First-principles data

When SnBi (space group P4/nmm, #129) is calculated with r2SCAN+rVV10, the DOS at EF is 0.37 per eV per atom.
When Zr2Ti2Co2In5 (space group P2/m, #10) is calculated with DFT-r2SCAN, the DOS at EF is 0.35 per eV per atom.
We ran DFT-r2SCAN on BaMgCu2 (space group R-3m) and found that its DOS at EF is 0.57 per eV per atom.
We ran DFT-r2SCAN on Sr8Ga2Al (space group C2/m) and found that its DOS at EF is 0.32 per eV per atom.